Li5CuS3 (No. 6) by r2SCAN -> volume of the conventional unit cell (Z = 1) 135.7 Å³, volume per atom 15.08 Å³